Compound  Space group  Theory  Result
rhombohedral potassium lithium phosphide KLi₂P  R3m  r2SCAN meta-GGA  conventional cell volume (hexagonal axes, 12 atoms) 282.3 Å³
rhombohedral PtCo₆TiHf₆CaSb₇As  R3m  r2SCAN meta-GGA  cell volume (hexagonal axes) 1328 Å³; number of atoms in the cell 69; volume per atom 19.25 Å³
orthorhombic Ag₄Bi intermetallic  Ccce  GGA-PBEsol  unit cell volume (Z = 4) 413.3 Å³
monoclinic cadmium gold phosphide CdAu₃P₆  C2  GGA-PBEsol  unit cell volume 382.9 Å³; number of atoms in the cell 20; volume per atom 19.14 Å³
LaMnSb2  P4/nmm  r2SCAN+rVV10  volume of the unit cell (Z = 2) 211.0 Å³; volume per atom 26.37 Å³
hexagonal hafnium carbide (HfC)  P6₃/mmc  revPBE  volume of the conventional unit cell (4 atoms) 60.49 Å³
rhombohedral cadmium chloride (CdCl₂)  R3̄m  r2SCAN+rVV10  cell volume V (hexagonal axes) 222.0 Å³; number of formula units Z 3
monoclinic La₂Rh₃Al₉ intermetallic  C2/c  r2SCAN meta-GGA  cell volume (56 atoms) 982.2 Å³; volume per atom 17.54 Å³
hexagonal AlB₃As₄  P6̄m2  DFT-LDA  cell volume V (8 atoms) 156.8 Å³
tetragonal promethium ruthenium phosphide PmRu₂P₂  I4/mmm  r2SCAN meta-GGA  cell volume V (Z = 2) 162.0 Å³
tetragonal CrRu₅ intermetallic  P4/mmm  r2SCAN meta-GGA  volume of the conventional unit cell (Z = 1) 79.68 Å³
NaCl-type sodium bromide  -  DFT-LDA  unit cell volume (8 atoms) 193.4 Å³